1. hexagonal ScNiSn [P-62m], dilute Nb impurity: DFT-r2SCAN (remark: it replaces Sc; with a chemical potential of -1.41 eV for the replaced atom) solution enthalpy referenced to the pure solute element -0.04 eV
2. monoclinic Zn4Sn2Te3Se3 [C2/m]: AM05 (remark: doubtful: it includes the strain energy of another functional's geometry) formation energy per atom -0.3 eV/atom